Simulation summary

1. LaPd10Pt2 (Fmmm): r2SCAN meta-GGA Pt 5d orbital occupancy per atom 8.9, band center ε_5d − EF of occupied Pt states -3.37 eV
2. Ga7Cu5Sc (Imm2, No. 44): r2SCAN meta-GGA Ga 4p orbital occupancy per atom 2.4, band center ε_4p − EF of occupied Ga states -4.31 eV
3. NbTi2Se6 (C2/m, No. 12): r2SCAN+rVV10 Ti 3d orbital occupancy per atom 2.7, band center ε_3d − EF of occupied Ti states -2.97 eV, Nb 4d orbital occupancy per atom 4.0, Se 4p orbital occupancy per atom 4.4, band center ε_4p − EF of occupied Se states -3.18 eV
4. MoLa2O5 (P4/m, No. 83): r2SCAN+U La 5d orbital occupancy per atom 1.1, centroid of the occupied La 5d PDOS (E_VBM = 0) -3.90 eV, La 4f orbital occupancy per atom 0.2, centroid of the occupied La 4f PDOS (E_VBM = 0) -2.92 eV, Mo 4d orbital occupancy per atom 3.8, centroid of the occupied Mo 4d PDOS (E_VBM = 0) -4.12 eV
5. PdPtAgZn (P4mm): r2SCAN meta-GGA Zn 3d orbital occupancy per atom 10, band center ε_3d − EF of occupied Zn states -7.13 eV
6. Cr4InMnSe8 (F-43m, No. 216): r2SCAN meta-GGA Mn 3d orbital occupancy per atom 5.3, band center ε_3d − EF of occupied Mn states -4.24 eV, In 5s orbital occupancy per atom 1.1, band center ε_5s − EF of occupied In states -7.08 eV, In 5p orbital occupancy per atom 1.5, Cr 3d orbital occupancy per atom 4.7
7. SnIrCoMn (F-43m, No. 216): r2SCAN meta-GGA Mn 3d orbital occupancy per atom 5.6, band center ε_3d − EF of occupied Mn states -2.60 eV, Co 3d orbital occupancy per atom 7.9, band center ε_3d − EF of occupied Co states -1.89 eV, Ir 5d orbital occupancy per atom 8.3, band center ε_5d − EF of occupied Ir states -3.05 eV
8. Pm2PrLi3Te6 (C2/m, No. 12): r2SCAN+rVV10 Pr 5d orbital occupancy per atom 1.9, Pm 5d orbital occupancy per atom 1.9, Te 5s orbital occupancy per atom 1.7, centroid of the occupied Te 5s PDOS (E_VBM = 0) -10.36 eV, Te 5p orbital occupancy per atom 4.8, centroid of the occupied Te 5p PDOS (E_VBM = 0) -1.94 eV